Within r2SCAN, CsEuF3 (space group Pm-3m) is found to have a density of 5.20 g/cm³, an energy above competing phases of 19 meV/atom, a cohesive energy of 4.68 eV/atom and a states at Fermi level of 0.13 per eV per atom.

Mn3Re (space group Pm-3n) (spin polarization neglected) was studied in PBE, where its density equals 12.11 g/cm³, its cohesive energy equals 4.77 eV/atom and its states at Fermi level equals 2.15 per eV per atom.

cubic perovskite CrRbF3 was studied in r2SCAN, where its density equals 4.41 g/cm³, its energy above competing phases equals 72 meV/atom, its cohesive energy equals 4.23 eV/atom and its states at Fermi level equals 0.19 per eV per atom.

Within r²SCAN+rVV10, AuKO2 (space group C2/m) is found to have a density of 6.88 g/cm³ and a cohesive energy of 3.53 eV/atom. Experiment gives AuKO2 (Pmmm) a density of 7.06 g/cm³ (X-ray powder diffraction).

Within r2SCAN, Ta6Zn7 (space group R-3m) is found to have a density of 12.92 g/cm³, an energy above competing phases of -25 meV/atom, a cohesive energy of 4.62 eV/atom and a states at Fermi level of 0.326 per eV per atom.

Within r2SCAN, NbNaSe2 (space group P63/mmc) is found to have a density of 5.56 g/cm³, an energy above competing phases of -31 meV/atom and a cohesive energy of 4.34 eV/atom.

Within r2SCAN, VLiSiO5 (space group P21/m) is found to have a density of 3.06 g/cm³, an energy above competing phases of 46 meV/atom and a cohesive energy of 5.81 eV/atom.

VCdBr4 (space group P2/m) was studied in r2SCAN, where its density equals 4.63 g/cm³, its energy above competing phases equals 6 meV/atom and its cohesive energy equals 3.02 eV/atom.

Gd2SiS (space group R-3m) was studied in PBE, where its density equals 6.47 g/cm³, its energy above competing phases equals 86 meV/atom, its cohesive energy equals 5.13 eV/atom and its states at Fermi level equals 0.28 per eV per atom.

Within r²SCAN+rVV10, Bi3In4Rb (space group P4/mmm) is found to have a density of 7.16 g/cm³, an energy above competing phases of 69 meV/atom, a cohesive energy of 2.50 eV/atom and a states at Fermi level of 0.38 per eV per atom.

CrSbO4 (space group Cmmm) was studied in r2SCAN, where its density equals 6.11 g/cm³, its energy above competing phases equals 10 meV/atom and its cohesive energy equals 4.84 eV/atom.

Within r2SCAN, In2NSb (space group P-4m2) is found to have a density of 6.319 g/cm³, a mean distance to the nearest neighbour of 2.393 Å, a lattice constant a of 3.972 Å, a lattice constant c of 6.087 Å and a mean distance from the Sb site to its 4 nearest neighbours of 2.797 Å.

Within r2SCAN, Hf3Nb4Pt (space group P4/mmm) is found to have a density of 12.10 g/cm³, an energy above competing phases of 19 meV/atom, a cohesive energy of 6.61 eV/atom and a states at Fermi level of 1.08 per eV per atom.

Within r2SCAN, V3CsO8 (space group Cm) (spin polarization neglected) is found to have a density of 3.30 g/cm³ and a cohesive energy of 5.61 eV/atom.

vacancy-ordered double perovskite ZrCs2Cl6 was studied in r²SCAN+rVV10, where its density equals 3.45 g/cm³ and its cohesive energy equals 4.11 eV/atom. When ZrCs2Cl6 (Fm-3m) is measured, the density is 3.33 g/cm³ (cubic).

TiLiTe2 (space group P-3m1) was studied in r²SCAN+rVV10, where its density equals 5.49 g/cm³, its energy above competing phases equals 0 meV/atom, its cohesive energy equals 3.87 eV/atom and its states at Fermi level equals 0.28 per eV per atom.

Ru4LaSrAs4 (space group C2/m) was studied in r2SCAN, where its density equals 7.95 g/cm³, its energy above competing phases equals 9 meV/atom, its cohesive energy equals 5.05 eV/atom and its states at Fermi level equals 0.49 per eV per atom.

GaMnCoO4 (space group Imma) was studied in r²SCAN+U+rVV10, where its density equals 5.57 g/cm³ and its energy above competing phases equals 21 meV/atom.

Within r²SCAN+U, Co2KF6 (space group P42/mmc) is found to have a density of 3.64 g/cm³ and an energy above competing phases of 35 meV/atom.

HfBaSe3 (space group Pnma) was studied in r2SCAN, where its density equals 6.55 g/cm³ and its cohesive energy equals 5.10 eV/atom.

InFr2Br5 (space group P4/mmm) was studied in r2SCAN, where its density equals 4.64 g/cm³ and its energy above competing phases equals 8 meV/atom.

Ba3Al2Ge2 (space group Immm) was studied in PBE, where its density equals 4.49 g/cm³, its energy above competing phases equals -24 meV/atom, its cohesive energy equals 3.35 eV/atom and its states at Fermi level equals 0.43 per eV per atom.

NiBaGe (space group Pnma) was studied in r²SCAN+rVV10, where its density equals 6.02 g/cm³, its energy above competing phases equals -36 meV/atom, its cohesive energy equals 4.28 eV/atom and its states at Fermi level equals 0.62 per eV per atom.

Na2PdO3 (space group C2/m) was studied in r2SCAN, where its density equals 5.03 g/cm³, its energy above competing phases equals -119 meV/atom and its cohesive energy equals 3.71 eV/atom. In the lab, Na2PdO3 (hexagonal, α-NaFeO2 type, R-3m) shows a density of 4.92 g/cm³ (X-ray density, X-ray diffraction).

ThLa4 (space group P-3m1) was studied in r2SCAN, where its density equals 7.21 g/cm³ and its cohesive energy equals 4.32 eV/atom.

Within r²SCAN+rVV10, Sc2CF2 (space group P63mc) is found to have a density of 3.69 g/cm³, an energy above competing phases of 12 meV/atom and a cohesive energy of 6.30 eV/atom.

MoV3O6 (space group R3) was studied in r²SCAN+U, where its density equals 5.40 g/cm³ and its energy above competing phases equals 9 meV/atom.

Within r2SCAN, Y2CoGe6 (space group Amm2) is found to have a density of 6.48 g/cm³, a cohesive energy of 4.50 eV/atom and a states at Fermi level of 0.43 per eV per atom.

AlZnPt (space group F-43m) was studied in r2SCAN, where its density equals 9.32 g/cm³, its energy above competing phases equals 117 meV/atom, its cohesive energy equals 4.26 eV/atom and its states at Fermi level equals 0.38 per eV per atom.

SrLaV2O6 (space group I-4) was studied in r²SCAN+U+rVV10, where its density equals 6.06 g/cm³ and its energy above competing phases equals -5 meV/atom.

Al2ZrSc (space group Amm2) was studied in r2SCAN, where its density equals 3.99 g/cm³, its cohesive energy equals 4.68 eV/atom and its states at Fermi level equals 0.71 per eV per atom.

Within PBEsol, CuP2O6 (space group I4122) is found to have a density of 1.51 g/cm³.